Computed values

## CaSrHf2O6 (Amm2)
SevenNet-l3i5 (machine-learned potential) results
cell volume V: 273.0 Å³
number of atoms in the cell: 20

## zinc-blende SiGe (F-43m)
MACE-MPA-0 (machine-learned potential) results
cell volume V: 173.6 Å³
number of formula units Z: 4
volume per atom: 21.70 Å³

## Al1 As1 Ga2 Se3 (Cm, monoclinic)
r2SCAN+rVV10 results
cell volume V: 337.5 Å³
number of formula units Z: 2

## ordered TiTa₀.₅Nb₀.₅SiGe (Pmm2, orthorhombic)
PBE results
cell volume V (8 atoms): 127.6 Å³

## ordered HgSe₀.₅Te₀.₅ (R3̄m, rhombohedral)
PBE results
cell volume V (hexagonal axes): 316.8 Å³
number of atoms in the cell: 12

## MoPt2-type VPt₂
r2SCAN results
cell volume V: 87.30 Å³
number of formula units Z: 2

## Al1 Ga1 Se2 (P6̄m2, hexagonal)
vdW-DF2 results
cell volume V: 222.2 Å³
number of formula units Z: 2

## rock salt strontium sulfide
PBE results
cell volume V (Z = 4): 222.9 Å³
volume per atom: 27.87 Å³